Computed values

When Sr5Mg (P-62m) is calculated with PBEsol, the unit cell volume is 276.0 Å³ and the number of atoms in the cell is 6.
When Ca3BiBrCl2 (P4/mmm) is calculated with HSE06, the unit cell volume is 224.6 Å³ and the number of formula units Z is 1.
We ran r²SCAN+rVV10 on TlCdCl₃ (Pnma) and found that its unit cell volume (20 atoms) is 514.6 Å³.
We ran r²SCAN on ReAlSi (I4mm) and found that its unit cell volume is 80.82 Å³, its number of formula units Z is 2 and its volume per atom is 13.47 Å³.
When InAs is calculated with PET-MAD-S 1.6 (machine-learned potential), the unit cell volume is 227.3 Å³ and the number of atoms in the cell is 8.
When Cs₃Pt₂AuGe₂ (Cmcm) is calculated with r²SCAN+rVV10, the unit cell volume (32 atoms) is 1135 Å³.
We ran PBEsol on Sr₂BiI (R3̄m) and found that its unit cell volume (hexagonal axes) is 472.5 Å³, its number of formula units Z is 3 and its volume per atom is 39.37 Å³.
We ran r²SCAN on SrAg5 (F-43m) and found that its unit cell volume (Z = 4) is 500.8 Å³.
When TlAlPAs (P3m1) is calculated with PBE, the unit cell volume is 103.9 Å³, the number of atoms in the cell is 4 and the volume per atom is 25.98 Å³.
When ordered Ba₀.₅Sr₀.₅Cl₂ (P4/mmm) is calculated with PBEsol, the unit cell volume (6 atoms) is 177.4 Å³.
We ran PBEsol on PdCuIn₂Sn₄ (P2/m) and found that its unit cell volume is 187.6 Å³ and its number of atoms in the cell is 8.
We ran r²SCAN on CsCl-type MgPd (Pm-3m) and found that its unit cell volume is 31.64 Å³ and its number of atoms in the cell is 2.
When Ta₂Nb₃VC₃ (P3m1) is calculated with r²SCAN+D3(BJ), the unit cell volume is 120.0 Å³ and the number of formula units Z is 1.
We ran MACE-MPA-0 (machine-learned potential) on TaGe (F-43m) and found that its unit cell volume is 193.6 Å³ and its number of atoms in the cell is 8.
We ran PET-OMat-S (machine-learned potential) on CdHg5S6 (Pm) and found that its unit cell volume is 322.0 Å³ and its number of atoms in the cell is 12.
We ran r²SCAN+rVV10 on Al₅P₃Se₃ (Pmm2) and found that its unit cell volume (Z = 1) is 245.3 Å³ and its volume per atom is 22.30 Å³.
When hexagonal WC (P-6m2) is calculated with r²SCAN, the unit cell volume (2 atoms) is 20.83 Å³.
We ran r²SCAN+rVV10 on VSe₅ (Cmcm) and found that its unit cell volume is 572.6 Å³ and its number of formula units Z is 4.
When PbGe₇ (I4̄2m) is calculated with PBEsol, the unit cell volume (16 atoms) is 396.6 Å³.
We ran PBEsol on ordered Sc₀.₅Ga₀.₅N (Fd3̄m) and found that its unit cell volume (64 atoms) is 657.7 Å³.
When CsKVF₂Br₄ (I4̄m2) is calculated with PBEsol, the unit cell volume (Z = 2) is 533.5 Å³.
We ran r²SCAN0 on ThHf₇O₁₆ (Fm3̄m) and found that its unit cell volume (96 atoms) is 1068 Å³.
We ran SevenNet-l3i5 (machine-learned potential) on GaIn₃Sb₄ (Amm2) and found that its unit cell volume is 560.1 Å³ and its number of formula units Z is 2.
We ran LDA on AlTe (P63/mmc) and found that its unit cell volume (8 atoms) is 193.0 Å³ and its volume per atom is 24.12 Å³.
When Cs₂NaInBi₂ (Ibam) is calculated with r²SCAN+rVV10, the unit cell volume (Z = 4) is 972.5 Å³.
When WInCl₆ (F4̄3m) is calculated with r²SCAN, the unit cell volume is 930.7 Å³, the number of formula units Z is 4 and the volume per atom is 29.08 Å³.
We ran HSE06 on AlOF (Pnma) and found that its unit cell volume (12 atoms) is 121.2 Å³ and its volume per atom is 10.10 Å³.
When NdAlO₃ perovskite (R3̄c) is calculated with PBEsol, the unit cell volume (hexagonal axes, Z = 6) is 316.2 Å³.
We ran r²SCAN on CeRu₄Sn₆ (I4̄2m) and found that its unit cell volume is 463.9 Å³ and its number of atoms in the cell is 22.
When HgSnF6 (R-3) is calculated with r²SCAN, the unit cell volume (hexagonal axes) is 364.8 Å³ and the number of atoms in the cell is 24.
We ran r²SCAN on ZrAuZn (P6₃/mmc) and found that its unit cell volume is 109.8 Å³ and its number of atoms in the cell is 6.
We ran r²SCAN on K₂CaRhSi (P4/nmm) and found that its unit cell volume (Z = 2) is 390.8 Å³.